With r2SCAN+U, we obtain for cobalt oxyhydroxide (space group Pnnm) a unit cell volume (8 atoms) of 54.48 Å³ and a volume per atom of 6.810 Å³.

Calculations on C40 NbSi2 (space group P6222) with DFT-PBE yield a unit cell volume (9 atoms) of 132.7 Å³.

Calculations on Hf2Co3Al (space group Cmmm) with DFT-PBEsol yield a unit cell volume (Z = 2) of 168.1 Å³.

Calculations on MgCuTeF (space group P4/nmm) with DFT-PBEsol yield a unit cell volume of 131.2 Å³ and a number of atoms in the cell of 8.

With PET-OMat-S (machine-learned potential), we obtain for Tl3SbCl6 (space group Fm-3m) a unit cell volume of 1451 Å³ and a number of atoms in the cell of 40.

Calculations on Cs3CoFeO5 (space group Ama2) with r2SCAN+U yield a unit cell volume of 871.2 Å³ and a number of atoms in the cell of 40.

Calculations on SrAgBr6 (space group P-1) with DFT-HSE06 yield a unit cell volume (8 atoms) of 304.7 Å³.

Calculations on MnInSi (space group Pmmm) with DFT-HSE06 yield a unit cell volume (6 atoms) of 120.7 Å³.

Calculations on Bi2Se3 (space group C2/m) with r2SCAN+rVV10 yield a unit cell volume of 608.4 Å³ and a number of formula units Z of 4.

With MACE-MPA-0 (machine-learned potential), we obtain for HfWO4 (space group P21) a unit cell volume (Z = 2) of 141.2 Å³.

Calculations on Ca2BeN2 (space group I4/mmm) with DFT-r2SCAN yield a unit cell volume (10 atoms) of 144.2 Å³.

With r2SCANh, we obtain for yttrium scandate (space group R3c) a unit cell volume (hexagonal axes, 30 atoms) of 383.1 Å³.

Calculations on CoPdNi2 (space group I-4m2) with DFT-PBEsol yield a unit cell volume (Z = 2) of 92.36 Å³.

Calculations on ErNb4Se8 (space group P63/mmc) with r2SCAN+rVV10 yield a unit cell volume of 588.1 Å³ and a number of atoms in the cell of 26.

Calculations on In2SeS (space group P3m1) with MACE-MPA-0+D3(BJ) (machine-learned potential) yield a unit cell volume of 229.4 Å³, a number of atoms in the cell of 8 and a volume per atom of 28.68 Å³.

Calculations on wurtzite zinc sulphide (space group P63mc) with DFT (LDA) yield a unit cell volume (Z = 2) of 74.85 Å³.